Computed values

Within PET-OMat-S (machine-learned potential), CsH2N (P2_1/m) is found to have a volume of the conventional unit cell of 152.2 Å³, a number of atoms in the cell of 8 and a volume per atom of 19.03 Å³.
Ni4CdZnO8 (F-43m) was studied in MACE-MPA-0 (machine-learned potential), where its volume of the conventional unit cell equals 605.5 Å³, its number of formula units Z equals 4 and its volume per atom equals 10.81 Å³.
Within PBEsol, PtCo4W (F-43m) is found to have a conventional cell volume (Z = 4) of 278.0 Å³.
MgCa3Se4 (P-43m) was studied in r²SCAN, where its unit cell volume (Z = 1) equals 263.4 Å³.
Co2RhTa (P4/mmm) was studied in PET-OMat-S (machine-learned potential), where its cell volume (4 atoms) equals 51.96 Å³.
Within r²SCAN, Os3Sb2As4 (P21/c) is found to have a unit cell volume (Z = 2) of 334.4 Å³.
InAgZr4 (P2/m) was studied in HSE06, where its unit cell volume (6 atoms) equals 131.8 Å³.
Within rVV10, Re3S3Se2Te (Cm) is found to have a cell volume V of 372.3 Å³ and a number of atoms in the cell of 18.
Th2SI2 (R-3m) was studied in rev-vdW-DF2, where its unit-cell volume (hexagonal axes) equals 474.9 Å³ and its number of atoms in the cell equals 15.
Within vdW-DF3-opt1, ordered ReS1.5Se0.5 (Pm) is found to have a cell volume V of 109.5 Å³, a number of atoms in the cell of 6 and a volume per atom of 18.25 Å³.
Within r²SCAN, IrNaGe (P4/nmm) is found to have a volume of the unit cell of 117.0 Å³, a number of formula units Z of 2 and a volume per atom of 19.50 Å³.
TaAl3LaSr3O12 (Cmmm) was studied in r²SCAN, where its unit cell volume equals 913.6 Å³ and its number of formula units Z equals 4.
Within MACE-MPA-0 (machine-learned potential), In3AuO6 (P-1) is found to have a volume of the conventional unit cell of 129.0 Å³, a number of atoms in the cell of 10 and a volume per atom of 12.90 Å³.
Within SCAN, K3SbTe4 (I-43m) is found to have a cell volume (16 atoms) of 618.5 Å³ and a volume per atom of 38.66 Å³.
NiIrMnCr (Pmmm) was studied in PBEsol (remark: not the ground state; doubtful), where its unit cell volume equals 45.98 Å³ and its number of atoms in the cell equals 4.
Within r2SCAN+rVV10, C14H18N2S6 (P-1) is found to have a unit-cell volume of 421.6 Å³ and a number of formula units Z of 1.
Within r²SCAN, Ni2TaAl (P4/mmm) is found to have a unit cell volume of 51.34 Å³ and a number of atoms in the cell of 4.
Within r²SCAN, Ru2ScGeP (I4mm) is found to have a unit cell volume (Z = 2) of 157.2 Å³.
PICl6 (P-421m) was studied in r2SCAN+D3(BJ), where its unit cell volume equals 485.1 Å³, its number of formula units Z equals 2 and its volume per atom equals 30.32 Å³.
Within PBEsol, wurtzite CdSe is found to have a volume of the conventional unit cell (4 atoms) of 113.0 Å³.
Within r²SCAN, MnNdO3 (Pnma) is found to have a unit cell volume (20 atoms) of 235.6 Å³.
Within r²SCAN, MoPaBiO6 (P-31c) is found to have a volume of the conventional unit cell of 263.0 Å³, a number of atoms in the cell of 18 and a volume per atom of 14.61 Å³.
Within TPSS, PtSrP (P6_3/mmc) is found to have a cell volume of 132.7 Å³ and a number of formula units Z of 2.
Ca5SrO6 (C2/m) was studied in PBEsol, where its volume of the unit cell equals 340.2 Å³, its number of atoms in the cell equals 24 and its volume per atom equals 14.18 Å³.
Ni2As (Fm-3m) was studied in GAM, where its conventional cell volume (Z = 4) equals 162.8 Å³ and its volume per atom equals 13.56 Å³.
ClF (P21/c) was studied in LDA (remark: doubtful: it relaxed to a cell whose proportions differ from the given one's by over 8%), where its cell volume (8 atoms) equals 128.7 Å³ and its volume per atom equals 16.09 Å³.
Within r²SCAN, BaSbO3 (C2/m) is found to have a conventional cell volume (20 atoms) of 304.3 Å³.
Within r²SCAN, HfSi (Cmcm) is found to have a cell volume (8 atoms) of 135.0 Å³ and a volume per atom of 16.87 Å³.
RhLa2SiP (P4/nmm) was studied in r²SCAN, where its cell volume (Z = 2) equals 243.3 Å³.
Within PBEsol, ZnCdO2 (P-4m2) is found to have a volume of the conventional unit cell of 55.04 Å³ and a number of formula units Z of 1.
CoPtFe6 (P-6m2) was studied in HISS (remark: not the ground state), where its cell volume (8 atoms) equals 111.6 Å³.
CsGdS2 (R-3m) was studied in MACE-MPA-0+D3(BJ) (machine-learned potential), where its volume of the unit cell (hexagonal axes, 12 atoms) equals 348.4 Å³.